First-principles data

## Cu3Au-type Ni3In
r2SCAN results
cell volume V (Z = 1): 50.60 Å³
volume per atom: 12.65 Å³

## Ru2AlSi (Fm-3m, No. 225)
r2SCAN results
volume of the unit cell (Z = 4): 202.2 Å³

## NaFeZr2F11 (C2/m, No. 12)
PBE results
unit cell volume: 448.5 Å³
number of atoms in the cell: 30
volume per atom: 14.95 Å³

## Ca3BAsO3 (P6_3/mmc, No. 194)
PET-OMAD-S+D3(BJ) (machine-learned potential) results
unit cell volume: 254.9 Å³
number of formula units Z: 2

## Pd3Pb (Pm-3m)
BLYP results
unit cell volume (Z = 1): 74.72 Å³

## RbBeP (P6_3/mmc, No. 194)
PBEsol results
volume of the conventional unit cell (Z = 2): 130.8 Å³

## Sn2PbSi (Pmm2, No. 25)
PET-OMat-S (machine-learned potential) results
volume of the unit cell (Z = 1): 135.3 Å³
volume per atom: 33.83 Å³

## AlB2P2As (I-4m2)
WC results
unit cell volume: 180.0 Å³
number of formula units Z: 2

## Ag4Cu4Al8Te15S (P1)
HSEsol results
unit cell volume: 883.5 Å³
number of atoms in the cell: 32

## Sc2SbBi (Pbcm, No. 57)
MACE-MPA-0 (machine-learned potential) results
cell volume V (Z = 4): 431.4 Å³

## BaMgTl2Cl6 (R-3, No. 148)
LDA results
conventional cell volume (hexagonal axes): 841.9 Å³
number of atoms in the cell: 30
volume per atom: 28.06 Å³

## K3ScCl6 (P2_1/c, No. 14)
r2SCAN+rVV10 results
cell volume (40 atoms): 1091 Å³
volume per atom: 27.27 Å³

## TiVGe (P4/nmm, No. 129)
HSE12s+SOC results
cell volume (6 atoms): 88.26 Å³

## InAl4N5 (I-4, No. 82)
r2SCAN results
unit cell volume: 225.8 Å³
number of formula units Z: 2

## Mg2Hg2S3Se (R3m, No. 160)
r2SCAN results
volume of the conventional unit cell (hexagonal axes, 24 atoms): 603.0 Å³

## Pb2ZnSn3S6 (C2/m, No. 12)
HSE06 results
volume of the conventional unit cell (Z = 2): 590.4 Å³
volume per atom: 24.60 Å³